Calculated properties

Within HSE06, the (110) surface of stannite Cu2ZnGeS4 (I-42m) (ending in half a plane of Cu2S2 over ZnGeS2, from the bulk band edges) is found to have a surface electron affinity of 4.52 eV.
Hf₂IrAg (P4/mmm, No. 123) was studied in r2SCAN, where its lowest optical phonon at the zone centre (negative if imaginary) equals -55.67 cm⁻¹.
SrMgZnSn₂ (P4/nmm, No. 129) was studied in r2SCAN, where its colour CIELAB (L*) equals 77, its colour CIELAB (a*) equals -4, its colour CIELAB (b*) equals -3 and its colour CIELAB (C*) equals 5.
Sr₂CoGe (R3m, No. 160) was studied in PBEsol+DMFT, where its largest lasting moment of a d shell in the paramagnet equals 0.323 μB, its largest instantaneous moment of a d shell equals 1.412 μB and its mass enhancement of the quasiparticles equals 1.308.